formula, symmetry, theory, highest phonon frequency ω_max [1/cm], "ω_LO,max at Γ [1/cm]", first moment of the normalized phonon density of states [1/cm], first-moment Debye temperature [K], largest gap in the phonon spectrum [1/cm], E_ZPE [meV per atom]
orthorhombic GaP3Sr3, Cmce, r²SCAN+rVV10, 338, 338, 169, 324, 11, 31.4